DFT results

Compound  Space group  Method  Result
Ta5Ru3  Cmmm  PET-OMat-S (machine-learned potential)  unit cell volume 262.8 Å³; number of formula units Z 2
alpha-AgGaO2  R-3m  HSE06  unit cell volume (hexagonal axes) 144.4 Å³; number of atoms in the cell 12
Mo2TcC  R-3m  r2SCAN  cell volume V (hexagonal axes) 156.0 Å³; number of formula units Z 3
CsKTl2O2  Cm  HSE06  unit cell volume (12 atoms) 326.2 Å³; volume per atom 27.19 Å³